DFT results

Crystal & Space group & Method & Result \\
\hline
Ca2Ge2PAs3 & C2 & B3PW91 & unit cell volume 406.9 Å³; number of formula units Z 2 \\
hexagonal InCoSc3 & P6_3/mmc, hexagonal & r2SCAN meta-GGA & conventional cell volume (Z = 2) 209.3 Å³ \\
rhombohedral FeF3 & - & r2SCAN+U & cell volume V (hexagonal axes, Z = 6) 307.4 Å³ \\
tetragonal Al4Ni3Pt & P4/mmm, tetragonal & SevenNet-0 (machine-learned potential) & unit-cell volume (Z = 1) 101.8 Å³; volume per atom 12.73 Å³ \\
rhombohedral YTlS2 & R-3m, rhombohedral & HSE06+D3 & unit cell volume (hexagonal axes) 299.2 Å³; number of atoms in the cell 12 \\
Fe2Ni2Pd2Pt & C2/m & r2SCAN meta-GGA & unit cell volume 183.4 Å³; number of formula units Z 2; volume per atom 13.10 Å³ \\
tetragonal Sr2Ca2PBiO & I4mm, tetragonal & HSE06 hybrid DFT & unit cell volume 368.5 Å³; number of atoms in the cell 14 \\
monoclinic SnBa5S6 & C2/m, monoclinic & HSE06 hybrid DFT & cell volume (Z = 2) 757.2 Å³; volume per atom 31.55 Å³ \\